{"compound": "LiGaTe2 (lithium gallium telluride)", "space_group": "#140", "method": "r2SCAN", "volume of the conventional unit cell [Å³]": 434.9, "number of formula units Z": 4, "volume per atom [Å³]": 27.18}
{"compound": "YTaB4", "space_group": "#191", "method": "LDA", "volume of the conventional unit cell (6 atoms) [Å³]": 59.45}